First-principles data

r²SCAN + spin-orbit coupling gives conduction-band electrons in potassium tetraperoxoniobate [I-42m] a thermopower S with 1e+18 carriers/cm³ at 600 K of -713 μV K⁻¹, a thermopower S with 1e+19 carriers/cm³ at 600 K of -515 μV K⁻¹, a thermopower S with 1e+20 carriers/cm³ at 600 K of -318 μV K⁻¹ and a thermopower S with 1e+21 carriers/cm³ at 600 K of -129 μV K⁻¹.
r²SCAN + spin-orbit coupling gives holes in monoclinic NiP2 [C2/c] (remark: The undoped crystal's own electrons and holes change the coefficient by 10 μV/K or more up to 10¹⁹ per cm³ at 600 K and up to 10²⁰ at 900 K, and the second set's often at heavier doping and lower temperature too. Those values, of which some even have their sign reversed, hang on the gap, and on giving electrons and holes the same relaxation time. r2SCAN usually makes a gap too narrow) a thermopower S with 1e+18 carriers/cm³ at 600 K of -81 μV K⁻¹, a thermopower S with 1e+19 carriers/cm³ at 600 K of 475 μV K⁻¹, a thermopower S with 1e+20 carriers/cm³ at 600 K of 354 μV K⁻¹ and a thermopower S with 1e+21 carriers/cm³ at 600 K of 165 μV K⁻¹.
r²SCAN + spin-orbit coupling predicts that hole carriers in Ge$_{3}$AsP$_{2}$ [C2/m] (remark: The undoped crystal's own electrons and holes change the coefficient by 10 μV/K or more up to 10¹⁹ per cm³ at 900 K, and the second set's often at heavier doping and lower temperature too. Those values hang on the gap, and on giving electrons and holes the same relaxation time. r2SCAN usually makes a gap too narrow. HSE06 gives these bands a gap of 1.07 eV) has a thermopower S with 1e+18 carriers/cm³ at 600 K of 538 μV K⁻¹, a thermopower S with 1e+19 carriers/cm³ at 600 K of 345 μV K⁻¹, a thermopower S with 1e+20 carriers/cm³ at 600 K of 161 μV K⁻¹ and a thermopower S with 1e+21 carriers/cm³ at 600 K of 35 μV K⁻¹.
r²SCAN + spin-orbit coupling predicts that conduction-band electrons in LaAlTeO$_{6}$ [P-31c] has a thermopower S with 1e+18 carriers/cm³ at 600 K of -553 μV K⁻¹, a thermopower S with 1e+19 carriers/cm³ at 600 K of -356 μV K⁻¹, a thermopower S with 1e+20 carriers/cm³ at 600 K of -174 μV K⁻¹ and a thermopower S with 1e+21 carriers/cm³ at 600 K of -66 μV K⁻¹.
r²SCAN + spin-orbit coupling predicts that conduction-band electrons in BaPd [Cmcm] (remark: The undoped crystal's own electrons and holes change the coefficient by 10 μV/K or more up to 10²⁰ per cm³ at 300 K, up to 10²⁰ at 600 K and up to 10²¹ at 900 K, and the second set's often at heavier doping and lower temperature too. Those values, of which some even have their sign reversed, hang on the overlap, and on giving electrons and holes the same relaxation time) has a thermopower S with 1e+18 carriers/cm³ at 600 K of 21 μV K⁻¹, a thermopower S with 1e+19 carriers/cm³ at 600 K of 19 μV K⁻¹, a thermopower S with 1e+20 carriers/cm³ at 600 K of 5 μV K⁻¹ and a thermopower S with 1e+21 carriers/cm³ at 600 K of -58 μV K⁻¹.
r²SCAN + spin-orbit coupling predicts that electrons in C6H8Cl2N2O2Zn [Pc] (remark: The electrons are so heavy that they may hop rather than move in bands, which the calculation assumes) has a thermopower S with 1e+18 carriers/cm³ at 600 K of -758 μV K⁻¹, a thermopower S with 1e+19 carriers/cm³ at 600 K of -560 μV K⁻¹, a thermopower S with 1e+20 carriers/cm³ at 600 K of -361 μV K⁻¹ and a thermopower S with 1e+21 carriers/cm³ at 600 K of -157 μV K⁻¹.
r²SCAN + spin-orbit coupling gives conduction-band electrons in BaMg$_{2}$Sn$_{2}$ [P4/nmm] (remark: The undoped crystal's own electrons and holes change the coefficient by 10 μV/K or more up to 10²⁰ per cm³ at 300 K, up to 10²⁰ at 600 K and up to 10²¹ at 900 K, and the second set's often at heavier doping and lower temperature too. Those values, of which some even have their sign reversed, hang on the overlap, and on giving electrons and holes the same relaxation time. r2SCAN can close a real gap. HSE06 gives these bands no gap) a thermopower S with 1e+21 carriers/cm³ at 600 K of 0 μV K⁻¹.
r²SCAN + spin-orbit coupling gives hole carriers in aluminum nitride a thermopower S with 1e+18 carriers/cm³ at 600 K of 657 μV K⁻¹, a thermopower S with 1e+19 carriers/cm³ at 600 K of 459 μV K⁻¹, a thermopower S with 1e+20 carriers/cm³ at 600 K of 268 μV K⁻¹ and a thermopower S with 1e+21 carriers/cm³ at 600 K of 128 μV K⁻¹.